Simulation summary

We ran r²SCAN on Pt5Al [C2/m] and found that its number of 5d electrons per platinum atom in filled states is 9.0, its occupied Pt 5d band center relative to the Fermi level is -3.53 eV, its number of 3p electrons per aluminum atom in filled states is 2.2 and its occupied Al 3p band center relative to the Fermi level is -5.21 eV.

We ran r²SCAN on Pd4Au4Bi [I4/mmm] and found that its number of 4d electrons per palladium atom in filled states is 9.4, its occupied Pd 4d band center relative to the Fermi level is -2.39 eV, its number of 5d electrons per gold atom in filled states is 9.7, its occupied Au 5d band center relative to the Fermi level is -4.30 eV, its number of 6s electrons per bismuth atom in filled states is 1.8 and its occupied Bi 6s band center relative to the Fermi level is -11.16 eV.

When silver pyrotungstate [P-1] is calculated with r²SCAN, the number of 4d electrons per silver atom in filled states is 9.8, the normalized first moment of the occupied Ag 4d projected density of states about the VBM is -1.97 eV, the number of 5d electrons per tungsten atom in filled states is 3.1, the normalized first moment of the occupied W 5d projected density of states about the VBM is -5.20 eV, the number of 2p electrons per oxygen atom in filled states is 4.8 and the normalized first moment of the occupied O 2p projected density of states about the VBM is -3.71 eV.

We ran r2SCAN+rVV10 on C7H7BBr2O4 [P-1] and found that its number of 2p electrons per carbon atom in filled states is 2.7, its normalized first moment of the occupied C 2p projected density of states about the VBM is -4.79 eV, its number of 1s electrons per hydrogen atom in filled states is 0.5, its normalized first moment of the occupied H 1s projected density of states about the VBM is -6.46 eV, its number of 2p electrons per boron atom in filled states is 1.3 and its normalized first moment of the occupied B 2p projected density of states about the VBM is -5.00 eV.

We ran r²SCAN on Sc6GeTe2 [Pnma] and found that its number of 3d electrons per scandium atom in filled states is 1.9, its occupied Sc 3d band center relative to the Fermi level is -1.46 eV, its number of 4s electrons per germanium atom in filled states is 1.4, its occupied Ge 4s band center relative to the Fermi level is -8.81 eV, its number of 4p electrons per germanium atom in filled states is 3.5 and its occupied Ge 4p band center relative to the Fermi level is -2.52 eV.

We ran r2SCAN+rVV10 on CaPbSe2 [P4/mmm] and found that its number of 6s electrons per lead atom in filled states is 1.9, its normalized first moment of the occupied Pb 6s projected density of states about the VBM is -7.49 eV, its number of 6p electrons per lead atom in filled states is 1.7, its number of 4p electrons per selenium atom in filled states is 5.0 and its normalized first moment of the occupied Se 4p projected density of states about the VBM is -2.61 eV.

We ran r²SCAN on CrMnFe6 [R-3m] and found that its number of 3d electrons per chromium atom in filled states is 5.0, its occupied Cr 3d band center relative to the Fermi level is -3.09 eV, its number of 3d electrons per manganese atom in filled states is 5.8, its occupied Mn 3d band center relative to the Fermi level is -1.97 eV, its number of 3d electrons per iron atom in filled states is 6.7 and its occupied Fe 3d band center relative to the Fermi level is -2.61 eV.

When Mn3VCl8 [R-3m] is calculated with r2SCAN+U+rVV10, the number of 3d electrons per manganese atom in filled states is 5.2, the normalized first moment of the occupied Mn 3d projected density of states about the VBM is -3.82 eV, the number of 3d electrons per vanadium atom in filled states is 3.6, the normalized first moment of the occupied V 3d projected density of states about the VBM is -0.80 eV, the number of 3p electrons per chlorine atom in filled states is 5.6 and the normalized first moment of the occupied Cl 3p projected density of states about the VBM is -3.70 eV.

When AmSb5O12 [R-3m] is calculated with r²SCAN, the number of 5p electrons per antimony atom in filled states is 1.2, the normalized first moment of the occupied Sb 5p projected density of states about the VBM is -5.22 eV, the number of 2p electrons per oxygen atom in filled states is 5.0 and the normalized first moment of the occupied O 2p projected density of states about the VBM is -3.79 eV.

When Na2RhO2F [P-3m1] is calculated with r²SCAN, the number of 4d electrons per rhodium atom in filled states is 7.4, the normalized first moment of the occupied Rh 4d projected density of states about the VBM is -2.34 eV, the number of 2p electrons per oxygen atom in filled states is 5.0, the normalized first moment of the occupied O 2p projected density of states about the VBM is -4.34 eV, the number of 2p electrons per fluorine atom in filled states is 5.8 and the normalized first moment of the occupied F 2p projected density of states about the VBM is -4.92 eV.

When MnPd4Te [C2/m] is calculated with r²SCAN, the number of 5p electrons per tellurium atom in filled states is 4.0 and the occupied Te 5p band center relative to the Fermi level is -5.34 eV.

When MgFeAlO4 [Imma] is calculated with r2SCAN+U, the number of 3d electrons per iron atom in filled states is 5.7, the normalized first moment of the occupied Fe 3d projected density of states about the VBM is -5.25 eV, the number of 3p electrons per aluminum atom in filled states is 0.7, the normalized first moment of the occupied Al 3p projected density of states about the VBM is -3.77 eV, the number of 2p electrons per oxygen atom in filled states is 5.3 and the normalized first moment of the occupied O 2p projected density of states about the VBM is -2.42 eV.

We ran r²SCAN on BaZnIn3 [I4mm] and found that its number of 5p electrons per barium atom in filled states is 6.0, its occupied Ba 5p band center relative to the Fermi level is -13.86 eV, its number of 3d electrons per zinc atom in filled states is 10, its occupied Zn 3d band center relative to the Fermi level is -7.48 eV, its number of 5s electrons per indium atom in filled states is 1.3 and its occupied In 5s band center relative to the Fermi level is -5.37 eV.

When Y3HfRu4 [R-3m] is calculated with r²SCAN, the number of 4d electrons per yttrium atom in filled states is 2.1, the occupied Y 4d band center relative to the Fermi level is -1.96 eV, the number of 5d electrons per hafnium atom in filled states is 2.7, the occupied Hf 5d band center relative to the Fermi level is -2.10 eV, the number of 4d electrons per ruthenium atom in filled states is 7.5 and the occupied Ru 4d band center relative to the Fermi level is -1.65 eV.

When RbHgSb [P63/mmc] is calculated with r2SCAN+rVV10, the number of 4p electrons per rubidium atom in filled states is 6.0, the occupied Rb 4p band center relative to the Fermi level is -11.87 eV, the number of 5d electrons per mercury atom in filled states is 9.9, the occupied Hg 5d band center relative to the Fermi level is -7.48 eV, the number of 5s electrons per antimony atom in filled states is 1.8 and the occupied Sb 5s band center relative to the Fermi level is -8.96 eV.

When V4CoRh4 [I4/mmm] is calculated with r²SCAN, the number of 3d electrons per vanadium atom in filled states is 3.8, the occupied V 3d band center relative to the Fermi level is -2.11 eV, the number of 3d electrons per cobalt atom in filled states is 7.8, the occupied Co 3d band center relative to the Fermi level is -2.39 eV, the number of 4d electrons per rhodium atom in filled states is 8.2 and the occupied Rh 4d band center relative to the Fermi level is -3.48 eV.